First-principles data

Q: What does PET-OMAD-S (machine-learned potential) give for eta-AuSn$_4$ (space group Ccce)?
A: The volume of the conventional unit cell is 496.0 Å³ and the number of formula units Z is 4.

Task: estimate the r2SCAN+rVV10 result for InGa$_2$AlO$_6$ (space group Pna2$_1$).
Answer: unit-cell volume 428.4 Å³ and number of formula units Z 4